Zr₃C₂N [C2/c]
functional: DFT (r2SCAN)
orbital-resolved DOS at E_F for Zr 4d (eV⁻¹ per Zr atom): 0.26
orbital-resolved DOS at E_F for C 2p (eV⁻¹ per C atom): 0.13
orbital-resolved DOS at E_F for N 2p (eV⁻¹ per N atom): 0.10

Be₂GeS₄ [I4̄], temperature: 300
functional: r²SCAN+rVV10
κ_L along the highest-κ direction at 300 K (r2SCAN, BTE): 25.55 W/m-K
isotopically pure average lattice thermal conductivity at 300 K (r2SCAN, BTE): 26.88 W/m-K
relative weight of four-phonon processes in the scattering of heat-conducting phonons at 300 K (r2SCAN Boltzmann transport): 3.0 %
phonon mean free path at 50% cumulative lattice thermal conductivity at 300 K (BTE, r2SCAN): 123.7 nm
r2SCAN-BTE κ_l ∥ a at 300 K: 25.55 W/m-K
lattice thermal conductivity along the b axis at 300 K (BTE, r2SCAN): 25.55 W/m-K

Hg₃GeTe₂F₆ [C2/m]
functional: r²SCAN+rVV10
V/N: 19.4 A^3/atom

AlSnSbTe₄ [R3m], in the ScSnSbTe₄ lattice
functional: hybrid DFT (HSE06)
theoretical smallest valence-to-conduction band gap at the same k-point: 0.698 eV

C13H9ClN4OS [P-1]
functional: r²SCAN+rVV10
energy above hull (E_hull): 325 meV per atom
atomisation energy per atom: 5.09 eV atom⁻¹
density ρ: 1.66 g/cm3

Rh₂HfGa [Fm3̄m]
functional: DFT (r2SCAN)
ε_2^inter(3 eV): 15
ε_2^inter(5 eV): 14

Lu3ScO6 [R-3], interstitial Lu, in the growth that favours it most
functional: r²SCAN with HSE06 band edges
defect formation energy ΔH_D,q (q = +3, E_F = E_V): -8.54 eV
defect formation energy ΔH_D,q (q = +2, E_F = E_V): -4.78 eV
defect formation energy ΔH_D,q (q = +1, E_F = E_V): -0.52 eV
defect formation energy ΔH_D,q (q = 0, E_F = E_V): 4.88 eV
defect formation energy ΔH_D,q (q = -1, E_F = E_V): 10.48 eV
defect formation energy ΔH_D,q (q = -2, E_F = E_V): 17.38 eV

zircon-type yttrium vanadate
functional: MACE-MPA-0+D3(BJ) (machine-learned potential)
lowest zone-center optical phonon frequency (negative if imaginary): 101.9 cm^-1

TaCr₂ [Fd3̄m]
functional: SevenNet-l3i5 (machine-learned potential)
lowest zone-center optical phonon frequency (negative if imaginary): 128.7 cm^-1

rock-salt MnN [Fm-3m]
functional: DFT (r2SCAN)
magnetic moment: 0.00 Bohr magnetons per atom

HfMoSn₂S₈ [C2/m]
functional: DFT (r2SCAN)
remark: without LO-TO splitting
highest phonon wavenumber at q = 0 (without LO–TO splitting): 340 cm^-1

Ta₃Mo₂Rh [P4/mmm]
functional: DFT (r2SCAN)
V/N: 16.5 A^3/atom

In₂Se₅ [I4/m]
functional: vdW-DF-cx
theoretical bandgap energy: 1.10 eV

NiAs-type IrSn
functional: DFT (r2SCAN)
Ir RMS displacement per axis at 0 K: 0.031 Å
Sn RMS displacement per axis at 0 K: 0.035 Å

BaCa₂MgSi₂O₈ [P3̄]
functional: AFQMC on cohesion (against r²SCAN)
auxiliary-field quantum Monte Carlo correction to the cohesive energy: -0.06 eV atom⁻¹

Ba₂Ca₂BiAsO [I4mm]
functional: r²SCAN+rVV10
energy above hull (E_hull): 13 meV per atom
atomisation energy per atom: 4.37 eV atom⁻¹
density ρ: 5.39 g/cm3
formation energy with SOC: -1.883 eV atom⁻¹